First-principles data

TaNb4Se2S2 (space group C2/m) was studied in DFT (PBEsol), where its cell volume V equals 315.1 Å³, its number of atoms in the cell equals 18 and its volume per atom equals 17.50 Å³.
Within r2SCAN meta-GGA, Sc16IrC8 (space group P-3m1) is found to have a unit-cell volume of 449.7 Å³ and a number of atoms in the cell of 25.